compound  space group  theory  unit cell volume [Å³]  number of formula units Z
W2Zr  P63/mmc, hexagonal  HISS  220.7  4